DFT results

Crystal; Symmetry; Method; Result
HfMo₅CN₅; P3m1; r2SCAN+rVV10; "cell volume V 123.7 Å³; number of atoms in the cell 12"
Sr₄Pt₂Cd₆AlGa₇; I4̄2m; PET-MAD-S 1.6 (machine-learned potential); "cell volume V 898.4 Å³; number of atoms in the cell 40; volume per atom 22.46 Å³"
K₃Cr₄S₈; R3̄m; GGA-PBE; cell volume (hexagonal axes, Z = 3) 932.9 Å³
FeSi-type RuGe; -; r²SCAN; "unit-cell volume 114.4 Å³; number of formula units Z 4"
Sc₂ZrIn; P4/mmm; HISS; volume of the conventional unit cell (Z = 1) 92.95 Å³
ScInTe₃; R3m; r2SCAN+rVV10; cell volume (hexagonal axes, 15 atoms) 503.6 Å³
MgZn₂O₃; P6₃mc; GGA-PBE; "volume of the conventional unit cell (Z = 2) 147.5 Å³; volume per atom 12.29 Å³"
Ti₃InN; Pm3̄m; r²SCAN; "unit cell volume (5 atoms) 73.45 Å³; volume per atom 14.69 Å³"
HfZrO4; Pmmn; GGA-PBE; "unit cell volume 136.8 Å³; number of atoms in the cell 12; volume per atom 11.40 Å³"
ZrPd2O6; P-31m; HSE; volume of the conventional unit cell (Z = 1) 100.2 Å³
YbAgBi; P63mc; r2SCAN+rVV10; "unit cell volume 152.6 Å³; number of atoms in the cell 6; volume per atom 25.43 Å³"
TaNbNiAl₅; Pmm2; GGA-PBEsol; "cell volume V (8 atoms) 120.7 Å³; volume per atom 15.09 Å³"
Y₂BrCl₂; C2/m; r2SCAN+rVV10; "cell volume 529.4 Å³; number of atoms in the cell 20; volume per atom 26.47 Å³"
AgNbF₆; P4₂/mcm; r²SCAN; unit cell volume (Z = 2) 233.8 Å³
InGa₂PAs₂; P3m1; PET-OMAD-S (machine-learned potential); "cell volume 141.6 Å³; number of atoms in the cell 6; volume per atom 23.61 Å³"
Pt₄Cu₅; I4/mmm; r²SCAN; unit-cell volume (18 atoms) 241.8 Å³